Calculated properties

compound & space group & functional & result \\
\hline
Cd2AsI & #156 & PET-OMAD-S+D3(BJ) (machine-learned potential) & cell volume (4 atoms) 124.5 Å³ \\
thorium nitride iodide & #129 & HSE06+D3 & unit cell volume 146.8 Å³; number of atoms in the cell 6 \\
Mg4SbAs7 & #1 & PET-OMat-S (machine-learned potential) & unit-cell volume 343.4 Å³; number of formula units Z 1 \\
RuNi3 & #221 & PET-OMat-S (machine-learned potential) & unit cell volume 46.62 Å³; number of atoms in the cell 4 \\
dicyanogen & #61 & r2SCAN+rVV10 & cell volume V 255.2 Å³; number of formula units Z 4 \\
SnSi5 & #119 & PBEsol & conventional cell volume 265.6 Å³; number of atoms in the cell 12 \\
ytterbium phosphide & #225 & revPBE+D3 & volume of the unit cell 166.0 Å³; number of formula units Z 4 \\
VW4Pb & #139 & r2SCAN & volume of the unit cell (Z = 4) 430.3 Å³; volume per atom 17.93 Å³ \\
MgLu3N & #221 & PBEsol & unit cell volume 103.1 Å³; number of formula units Z 1 \\
Hg2Cd4SeTe5 & #156 & LDA & conventional cell volume 382.3 Å³; number of formula units Z 1 \\
Ti5Ru & #194 & PET-OMat-S (machine-learned potential) & unit cell volume (Z = 2) 200.7 Å³; volume per atom 16.72 Å³ \\
InCr3Tc2Se8 & #166 & r2SCAN & unit-cell volume (hexagonal axes) 914.8 Å³; number of formula units Z 3; volume per atom 21.78 Å³ \\